Calculated properties

indium molybdenum oxide In$_3$MoO$_7$ (P2$_1$, no. 4)
functional: r²SCAN+U
crystallographic density D$_x$: 6.87 g/cc
formation energy with respect to competing phases: 81 meV atom⁻¹

In$_4$AsP$_3$ (Cm, no. 8)
functional: r²SCAN
crystallographic density D$_x$: 4.927 g/cc
mean NN distance: 2.568 angstrom
lattice parameter along the a axis: 15.61 angstrom
b-axis lattice constant: 4.206 angstrom
c lattice constant: 7.279 angstrom
conventional unit-cell parameter β: 117.8 °

Ba2NiGa (R3m)
functional: r²SCAN+rVV10
crystallographic density D$_x$: 4.77 g/cc

strontium yttrium antimonide Sr$_3$Y$_2$Sb$_4$ (P1, no. 1)
functional: r²SCAN+rVV10
crystallographic density D$_x$: 5.23 g/cc
formation energy with respect to competing phases: 63 meV atom⁻¹
energy of cohesion: 4.11 eV per atom

BaSn$_2$TeSe$_2$ (P-3m1, no. 164)
functional: r²SCAN+rVV10
crystallographic density D$_x$: 5.76 g/cc
formation energy with respect to competing phases: 83 meV atom⁻¹
energy of cohesion: 3.83 eV per atom

strontium gallium germanide Sr$_3$Ga$_2$Ge$_4$ (P31m, no. 157)
functional: r²SCAN
crystallographic density D$_x$: 5.08 g/cc
formation energy with respect to competing phases: 22 meV atom⁻¹
energy of cohesion: 3.55 eV per atom
D(E$_F$): 0.33 per eV per atom

nickel niobium fluoride NiNb$_2$F$_{12}$ (R-3, no. 148)
functional: r²SCAN+U+rVV10
crystallographic density D$_x$: 4.05 g/cc

gadolinium magnesium oxide Gd$_3$MgO (Pm-3m, no. 221)
functional: r²SCAN
crystallographic density D$_x$: 7.27 g/cc
formation energy with respect to competing phases: 36 meV atom⁻¹
energy of cohesion: 4.57 eV per atom
D(E$_F$): 0.73 per eV per atom

Mn$_3$Pd$_6$Bi intermetallic (C2/m, no. 12)
functional: r²SCAN
crystallographic density D$_x$: 10.58 g/cc
formation energy with respect to competing phases: 43 meV atom⁻¹
energy of cohesion: 4.06 eV per atom
D(E$_F$): 0.25 per eV per atom

titanium manganese hydride TiMnH (Pmma, no. 51)
functional: r²SCAN
crystallographic density D$_x$: 5.41 g/cc
energy of cohesion: 3.66 eV per atom
D(E$_F$): 0.38 per eV per atom

hafnium tungsten oxide HfW$_2$O$_6$ (P-31m, no. 162)
functional: r²SCAN
crystallographic density D$_x$: 10.29 g/cc
formation energy with respect to competing phases: 179 meV atom⁻¹
energy of cohesion: 6.86 eV per atom
D(E$_F$): 0.29 per eV per atom

FeCo3 (Fm-3m)
functional: r²SCAN
crystallographic density D$_x$: 8.64 g/cc
formation energy with respect to competing phases: 29 meV atom⁻¹
energy of cohesion: 4.79 eV per atom
D(E$_F$): 0.89 per eV per atom

BaSc$_4$Os$_2$Sn intermetallic (P4mm, no. 99)
functional: r²SCAN+rVV10
crystallographic density D$_x$: 6.39 g/cc
formation energy with respect to competing phases: 97 meV atom⁻¹
energy of cohesion: 5.39 eV per atom
D(E$_F$): 0.50 per eV per atom

amorphous As28Sb10Te38Se24
functional: r²SCAN+rVV10
remark: a learned potential made the glass
mass density ρ$_m$: 5.26 g/cc

amorphous Te$_{43}$Se$_{37}$Sb$_{20}$
functional: r²SCAN+rVV10
remark: a learned potential made the glass
dens.: 5.472 g/cc
elastic modulus (E): 20.655 GPa
average CN: 2.387
average distance between bonded atoms: 2.714 angstrom
formation energy: -0.024 eV per atom

amorphous Sb$_{27}$Te$_{26}$Se$_{24}$Ge$_{23}$
functional: r²SCAN+rVV10
remark: a learned potential made the glass
dens.: 5.479 g/cc
elastic modulus (E): 26.202 GPa
average CN: 2.800
average distance between bonded atoms: 2.706 angstrom
formation energy: -0.038 eV per atom

tantalum molybdenum nitride Ta$_3$Mo$_3$N$_4$ (P4mm, no. 99)
functional: r²SCAN+rVV10
crystallographic density D$_x$: 12.80 g/cc
formation energy with respect to competing phases: 56 meV atom⁻¹
energy of cohesion: 7.15 eV per atom
D(E$_F$): 0.30 per eV per atom

amorphous Co$_{74}$Ta$_{17}$Cu$_9$
functional: r²SCAN
remark: a learned potential made the glass
dens.: 10.95 g/cc
average CN: 12.4
average distance between bonded atoms: 2.586 angstrom
formation energy: 0.100 eV per atom

Y$_6$O$_8$(O$_2$) (P2$_1$/m, no. 11)
functional: r²SCAN
crystallographic density D$_x$: 5.39 g/cc
formation energy with respect to competing phases: 43 meV atom⁻¹
energy of cohesion: 6.91 eV per atom

amorphous Fe$_{74}$B$_{15}$Zr$_{11}$
functional: r²SCAN
remark: a learned potential made the glass
dens.: 7.302 g/cc
formation energy: 0.005 eV per atom

TiTaRe2Mo2 (Imm2), 1 + 1 superlattice
functional: r²SCAN
crystallographic density D$_x$: 13.27 g/cc
mean NN distance: 2.734 angstrom
lattice parameter along the a axis: 5.164 angstrom
b-axis lattice constant: 5.243 angstrom
c lattice constant: 7.334 angstrom
Re–neighbour distance averaged over the 6 closest atoms: 2.605 angstrom

HfRu8Si7 (R3)
functional: r²SCAN
crystallographic density D$_x$: 9.07 g/cc
formation energy with respect to competing phases: 95 meV atom⁻¹
energy of cohesion: 6.20 eV per atom

hafnium germanide Hf$_3$Ge (I-4, no. 82)
functional: r²SCAN
crystallographic density D$_x$: 12.42 g/cc
formation energy with respect to competing phases: 23 meV atom⁻¹
energy of cohesion: 6.26 eV per atom
D(E$_F$): 0.78 per eV per atom

Ruddlesden-Popper bilayer calcium ruthenate
functional: r²SCAN
crystallographic density D$_x$: 4.97 g/cc

KNa$_2$Sc$_2$TiSe$_6$ (P-1, no. 2)
functional: r²SCAN
crystallographic density D$_x$: 4.12 g/cc
formation energy with respect to competing phases: 13 meV atom⁻¹
energy of cohesion: 4.27 eV per atom
D(E$_F$): 0.10 per eV per atom

GaTi17O36 (I-4m2)
functional: r²SCAN
crystallographic density D$_x$: 3.94 g/cc
formation energy with respect to competing phases: 32 meV atom⁻¹
energy of cohesion: 6.61 eV per atom
D(E$_F$): 0.27 per eV per atom

amorphous HfO$_2$-Y$_2$O$_3$-TiO$_2$ (25.5 mol% TiO$_2$ and 21.2 mol% Y$_2$O$_3$, balance HfO$_2$)
functional: r²SCAN+rVV10
remark: a learned potential made the glass
mass density ρ$_m$: 6.96 g/cc

amorphous ZnO-SnO$_2$-Ga$_2$O$_3$ (32.4 mol% SnO$_2$ and 11.7 mol% Ga$_2$O$_3$, balance ZnO)
functional: r²SCAN+rVV10
remark: a learned potential made the glass
dens.: 5.906 g/cc
elastic modulus (E): 109.605 GPa
⟨CN_cation⟩: 4.831
average distance between bonded atoms: 2.000 angstrom
formation energy: -1.729 eV per atom

BiCrGeO5 (Pbam)
functional: r²SCAN
crystallographic density D$_x$: 7.36 g/cc
energy of cohesion: 4.86 eV per atom

antiperovskite La$_3$PbC
functional: r²SCAN
crystallographic density D$_x$: 7.35 g/cc
formation energy with respect to competing phases: -31 meV atom⁻¹
energy of cohesion: 5.03 eV per atom
D(E$_F$): 0.49 per eV per atom

two-layer pseudowollastonite (monocalcium silicate)
functional: r²SCAN
crystallographic density D$_x$: 2.93 g/cc
formation energy with respect to competing phases: 17 meV atom⁻¹
energy of cohesion: 6.30 eV per atom
expt.: density 2.905 g/cm³ (α, pseudowollastonite)

bismuth mercury nitride BiHgN (P-1, no. 2)
functional: r²SCAN+rVV10
crystallographic density D$_x$: 7.79 g/cc